DFT results

Formula	Symmetry	System	Method	Remark	Static dielectric constant	experiment
Ag2HfO8P2	#147	-	r2SCAN	-	12.1	-
H6NaO6P	#19	at 7.5 GPa	PBEsol	-	7.2	-
Cl8Li6V	#225	-	r2SCAN+U and HSE06	-	10.3	-
Lu3O12WY3	#146	-	r2SCAN+D3(BJ)	-	22.3	-
BaPtV2O8	C2/m	-	r2SCAN	-	10.6	-
Cu2O2Pb	#15	-	r2SCAN	-	16.6	-
orthorhombic BaCu2S2	-	-	r2SCAN	-	16.3	-
hexagonal digallium trisulfide	-	-	r2SCAN	-	9.3	Ga2S3 (γ, F-43m): static permittivity = 7.5 (298 K, infrared reflectivity)
Li6Si2O7	P-421m	-	r2SCAN	-	7.6	-
Ca2S4Th	#65	-	r2SCAN	-	11.1	-
HfO3Rb2	#36	-	r2SCAN	-	6.0	-
ordered AlSi0.25Ge0.75P	#8	-1% (001) biaxial strain	r2SCAN	doubtful	11.0	-
ClGdO3Se	#62	-	r2SCAN and HSE06	-	8.7	-
Al2Mo3O12	Pbcn	-	r2SCAN	-	6.6	-
La2ScAlO6	R-3	-	PBEsol	-	34.0	-
CaW2O6	C2/m	-	r2SCAN+U and HSE06	-	15.1	-
NbSbF10	P-1	-	r2SCAN and r2SCAN+rVV10	-	5.5	-
ordered ZnS0.4Se0.6	#44	-2.4% strain applied along the [010] axis	PBEsol	-	9.7	-
Ag2BeSe4Sn	#82	-	r2SCAN and r2SCAN+rVV10	-	11.0	-
WZ aluminium arsenide	-	-	r2SCAN	-	10.2	AlAs (zincblende, F-43m): static permittivity = 10.1 (300 K)
Ba2N3W	#2	-	r2SCAN	-	17.8	-
As4Cu2Mg2Sr3	#164	-	r2SCAN	-	16.0	-
BaBiNbO6	#149	-	r2SCAN	-	18.3	-
MgZn2Ti3O8	C2/m	-	r2SCAN+U and HSE06	-	28.6	-
Gd7LuO12	#24	-	r2SCAN and HSE06	-	14.2	-
ordered Ba0.5Sr0.5CO3	#15	-	r2SCAN	-	7.4	-
CsNa2RhCl6	R-3	at 2 GPa	r2SCAN	-	4.4	-
C14H8Ag2N8	#2	-	r2SCAN and r2SCAN+rVV10	-	5.3	-
Cs2BaCd2Se4	C2/m	+1.2% uniaxial strain along [100]	PBEsol	-	10.9	-
CrLa3O6S3W	#176	-	r2SCAN and HSE06	-	20.2	-
CdK2SiTe4	#121	-	r2SCANh	-	9.2	-
Mo2O7Zn	#4	-	r2SCAN	-	7.1	-